Computed values

HSE06 hybrid DFT run on TlBiOF2 [P4/nmm, No. 129] finished: theoretical least direct gap = 4.31 eV
r2SCAN meta-GGA run on Sr2LuSbO6 [Fm-3m] finished: density = 6.76 g/cm³, energy above competing phases = 36 meV/atom, cohesive energy = 5.67 eV/atom [experiment: density = 6.9 g/cm³ (cubic)]
r2SCAN meta-GGA run on Pr3Cu4Ge4 [Immm, No. 71] finished: energy of formation = -0.64 eV per atom
HSE03 run on Hf3VS8 [P-3m1], +2% biaxial strain in the (0001) plane, other dimensions held finished: largest spin moment on one atom = 1.160 μB
DFT (PBEsol) run on hexagonal-diamond Ge [P63/mmc] finished: bulk modulus = 66 GPa [experiment: Ge (Fd-3m): bulk modulus = 77 GPa (experimental reference value)]
r²SCAN+rVV10 run on Rb2KBiBr6 [Fm-3m, No. 225] finished: volume = 40.3 Å³ per atom
PET-MAD-S 1.6 (machine-learned potential) run on TaRuGe [P4/nmm, No. 129] finished: energy of formation = -0.34 eV per atom
HSEsol run on Na2Li2BaTe3 [P4mm, No. 99] finished: theoretical band gap = 2.23 eV
r2SCAN meta-GGA run on CrAsS [P2_1/c, No. 14] finished: density = 4.91 g/cm³, cohesive energy = 3.70 eV/atom
DFT (PBE) run on Th2AsI2 [R-3m, No. 166] finished: volume = 37.2 Å³ per atom
r2SCAN meta-GGA run on PtAgPb [Cmcm, No. 63] finished: bulk modulus = 101 GPa
r²SCAN0 run on HeCs2SiF6 [Fm-3m, No. 225] finished: theoretical least direct gap = 11.33 eV, density = 3.90 g/cm³, energy above competing phases = 1 meV/atom
r2SCAN meta-GGA run on Rb2CoH5 [P4/mmm, No. 123] finished: density = 3.02 g/cm³, energy above competing phases = 50 meV/atom, cohesive energy = 2.41 eV/atom
r2SCAN meta-GGA run on Y4PSe3 [I4/mmm] finished: theoretical band gap = 0.00 eV
r2SCAN meta-GGA run on YAlSe3 [C2/m, No. 12] (remark: without LO-TO splitting) finished: top optical phonon = 388 cm⁻¹
MACE-MPA-0 (machine-learned potential) run on ScInN2 [R-3m] finished: elastic constant C44 = 77.31 GPa, Poisson's ratio (Hill average) = 0.252, longitudinal speed of sound in a polycrystal = 6.650 km/s, transverse speed of sound in a polycrystal = 3.828 km/s, elastic Debye temperature = 550.2 K